Calculated properties

Within HSE06+SOC, electrons in Bi2O2S (I4/mmm) is found to have a (S²σ/τ)_max at T = 300 K subject to abs(S) ≥ 100 μV/K of 2.1 ×10¹⁰ W/(m K² s), a (S²σ/τ)_max at T = 600 K subject to abs(S) ≥ 100 μV/K of 6.2 ×10¹⁰ W/(m K² s) and a (S²σ/τ)_max at T = 900 K subject to abs(S) ≥ 100 μV/K of 23 ×10¹⁰ W/(m K² s).